formula & space group & theory & phonon entropy at 298 K calculated with the HSE06 hybrid functional [J/(mol K)] & heat capacity at 298 K in the harmonic approximation (HSE06) [J/(mol K)] & lowest phonon frequency at cell-doubling wavevectors (HSE06, negative if imaginary) [cm⁻¹] & high-to-low edge ratio of the lowest-lying vibrational band gap with the HSE06 hybrid functional (1 for a gapless spectrum) & HSE06 highest zone-center phonon frequency without the non-analytical correction [cm⁻¹] & HSE06 most negative phonon frequency (0 if no imaginary modes) [cm⁻¹] \\
\hline
K3NpO4(OH)2 & Pccn & harmonic phonons in HSE06 (as a correction to r2SCAN's) & 288 & 224 & 26 & 1.16 & 3748 & 0 \\